Calculated properties

r²SCAN run on amorphous SiO2/largely crystalline HfO2 with an oxide layer of 50% Sc and 50% Y (remark: a learned potential made the glass) finished: threshold shift = -0.287 V, added thickness = 2.338 Å, energy per cation from its crystalline oxide = 0.103 eV
r²SCAN run on amorphous SiO2–HfO2 dielectric stack incorporating a layer of B–Mo–O with cation fractions of 50% B and 50% Mo (remark: a learned potential made the glass) finished: threshold shift = -0.224 V, added thickness = 3.35 Å, energy per cation from its crystalline oxide = -0.076 eV
r²SCAN run on a-SiO2/mostly crystalline HfO2 interface with a 75/25 Pm/Pb mixed-oxide layer (remark: a learned potential made the glass) finished: threshold shift = -0.621 V, added thickness = 2.725 Å, energy per cation from its crystalline oxide = -0.314 eV
r²SCAN run on amorphous SiO2–HfO2 dielectric stack incorporating a layer of Li–Y–O with cation fractions of 50% Li and 50% Y (remark: a learned potential made the glass) finished: threshold shift = -0.750 V, added thickness = 1.73 Å, energy per cation from its crystalline oxide = -0.354 eV
r²SCAN run on amorphous SiO2–HfO2 dielectric stack incorporating a layer of Sc–V–O with cation fractions of 50% Sc and 50% V (remark: a learned potential made the glass) finished: threshold shift = -0.174 V, added thickness = 2.91 Å, energy per cation from its crystalline oxide = -0.008 eV
r²SCAN run on a-SiO2/mostly crystalline HfO2 interface with a 75/25 Zr/B mixed-oxide layer (remark: a learned potential made the glass) finished: threshold shift = -0.106 V, added thickness = 2.533 Å, energy per cation from its crystalline oxide = 0.339 eV